DFT results

With r2SCAN+rVV10, we obtain for NaGdSe2 in R-3m a rms displacement along one axis at 298 K (Na) of 0.134 Å, a rms displacement along one axis at 298 K (Gd) of 0.089 Å and a rms displacement along one axis at 298 K (Se) of 0.092 Å.
With hybrid DFT (HSE06), we obtain for AgPtF5(13-1) in C2/c (outermost layer half a layer of F, subsurface F, half a layer of F and F, from the bulk band edges) a surface electron affinity of 6.93 eV.
Calculations on NdMnSbO in P4/nmm (at 600 K) with DFT (r2SCAN) yield a lattice thermal conductivity (a) of 3.6 W/(m K), a lattice thermal conductivity (b) of 3.6 W/(m K) and a lattice thermal conductivity (c) of 1.5 W/(m K).
Calculations on Ba2Ni4InSn in P-3m1 with DFT (r2SCAN) yield a nearest neighbours (Ni–In) of 2.56 Å, a nearest neighbours (Ni–Sn) of 2.56 Å and a nearest neighbours (Ba–Ni) of 2.99 Å.
Calculations on SbP4O12 in P-1 with DFT (r2SCAN) yield a distance to the next valence band of 0.27 eV.
Calculations on Co2Fe in C2/c (-1.2% uniaxial strain along [010]) with DFT-PBEsol yield a lowest optical phonon at the zone centre (negative if imaginary) of 103.0 cm⁻¹.
Calculations on Fe2Co4Zn2C in I4/mmm with DFT (r2SCAN) yield a field gradient Vzz (Fe) of -5.11 ×10²¹ V/m², a field gradient's asymmetry (Fe) of 0.00, a field gradient Vzz (Co) of 4.37 ×10²¹ V/m², a field gradient's asymmetry (Co) of 0.18, a quadrupole coupling size (Co) of 44.3 MHz and a highest NQR line (Co) of 9.47 MHz.
Calculations on La_Ca in CaTe2O5 in P21/c with r2SCAN with HSE06 band edges yield a zero phonon line (hole capture at charge 0) of 3.48 eV, a relaxation energy (hole capture at charge 0) of 1.81 eV, a mean phonon energy (hole capture at charge 0) of 41 meV, a lower bound on the Huang Rhys factor (hole capture at charge 0) of 44.4, a classical barrier to nonradiative capture (hole capture at charge 0) of 0.38 eV and an emission peak if radiative (hole capture at charge 0) of 1.67 eV.
With HSE06 with spin–orbit coupling, we obtain for BeP2 in P21/c a undoped carriers of each sign (900 K) of 2.6e+15 per cm³.
Calculations on electrons in KAs4O6(N3) in P6/mmm with HSE06 with spin–orbit coupling yield a Seebeck coefficient at 900 K (doping 1e+18 per cm³) of -620 μV/K, a Seebeck coefficient at 900 K (doping 1e+19 per cm³) of -424 μV/K, a Seebeck coefficient at 900 K (doping 1e+20 per cm³) of -245 μV/K and a Seebeck coefficient at 900 K (doping 1e+21 per cm³) of -135 μV/K.
Calculations on C17H13CuN3O6 in C2 with r2SCAN+rVV10 yield an energy above hull of 274 meV/atom, a cohesive energy of 5.18 eV/atom and a density of 1.85 g/cm³.
With DFT (r2SCAN), we obtain for Sm4Si2O7S3 in I41/amd (for T = 600 K) a median free path (heat carriers) of 3.6 nm, a median speed (heat carriers) of 2.7 km/s and a median lifetime (heat carriers) of 1.5 ps.
Calculations on Li2TeCl6 in P-31m with r2SCAN+rVV10 shifted to the HSE06 gap yield an onset of direct absorption at 1 per μm of 3.46 eV, a calculated onset above band gap of 0.03 eV, an onset of direct absorption at 10 per μm of 3.70 eV, a direct absorption at 589 nm of 0.00 per μm and an efficiency of an ideal solar cell 0.5 μm thick by direct absorption of 1.4 %.
Calculations on H_i in BaLa2Sc2O7 in P42/mnm with hybrid DFT (HSE06) yield a transition level above valence band (+1/-1) of 3.25 eV and a transition level below conduction band (+1/-1) of 2.08 eV.
With DFT (r2SCAN), we obtain for rhombohedral Cr2S3(0001) in R-3 (outermost layer half a layer of Cr, subsurface 3 S) an outer atoms move out from slab middle (Cr) of -0.40 Å.
With DFT (r2SCAN), we obtain for TaCrP4 in Cm a states at the Fermi level per eV per atom of its element (Ta 5d) of 0.39, a states at the Fermi level per eV per atom of its element (Cr 3d) of 0.61 and a states at the Fermi level per eV per atom of its element (P 3p) of 0.099.
With DFT (r2SCAN), we obtain for Ag8TeCl6 in R-3 a nearest neighbours (Ag–Cl) of 2.61 Å and a nearest neighbours (Ag–Te) of 2.84 Å.
With r2SCAN with HSE06 band edges, we obtain for interstitial H in CsLiCN2 in P2/c (in the growth that favours it most) a formation energy with Fermi level at valence band top (charge +1) of -0.26 eV, a formation energy with Fermi level at valence band top (charge 0) of 2.78 eV and a formation energy with Fermi level at valence band top (charge -1) of 4.20 eV.
Calculations on Sr3LaPt8 in R3m with DFT (r2SCAN) yield a states at Fermi level with spin-orbit coupling of 0.91 per eV per atom.
Calculations on Tl2Cr2AsS6 in C2/m with hybrid DFT (HSE06) yield a calculated least direct gap of 1.04 eV and a calculated band gap with spin-orbit coupling of 0.83 eV.
Calculations on Sr2TaMoO6 in P21/c with r2SCAN+U yield a volume of 13.1 Å³/atom.
Calculations on TaTiNi2Ge4 in P4mm (at p = 10 GPa) with DFT-PBEsol yield a lowest optical phonon at the zone centre (negative if imaginary) of 111.2 cm⁻¹.
Calculations on MgZnTeSe in R3m with DFT (r2SCAN) yield a Frohlich binding (hole) of 28 meV and a Frohlich binding (electron) of 14 meV.
Calculations on C9H14F6N3P in P-1 with hybrid DFT (HSE06) yield a calculated least direct gap of 5.78 eV and a calculated band gap with spin-orbit coupling of 5.76 eV.
Calculations on RbCoPu2S4 in Cmcm with DFT (r2SCAN) yield a states at Fermi level with spin-orbit coupling of 0.27 per eV per atom.
With DFT (r2SCAN), we obtain for Y2Pd3ZnGe4 in P-4m2 a states at the Fermi level of 0.29 per eV per atom.
Calculations on the (010) surface of alpha-PbO2-type SnO2 in Pbcn (ending in 2 O over Sn, from the bulk band edges) with DFT (r2SCAN) yield a surface electron affinity of 5.84 eV. In experiments on SnO2 (P42/mnm), the surface electron affinity is 4.8 eV.
With DFT (r2SCAN), we obtain for CrFeAlB2 in Amm2 a bulk modulus of 219 GPa.
Calculations on TiO2(100) (P42/mnm) with a cubic GeTe(100) overlayer with r2SCAN+rVV10 yield a work of separation of 0.292 J/m², a shortest distance across of 2.00 Å and an interface dipole of -0.864 eV.
Calculations on RuO4 in C2/c (at p = 3 GPa) with G0W0+BSE yield an energy of the lowest bright exciton of 3.966 eV.
With r2SCAN+U, we obtain for V_Mn (q = 0) in Ba3Mn2O8 in R-3m (Mn-rich conditions) (remark: ends as another defect, in which one O atom has moved into the empty site) a change of net moment of 1 μB.
Calculations on Ti4W2Si3C3 in C2/c with DFT (r2SCAN) yield a calculated band gap of 0.00 eV.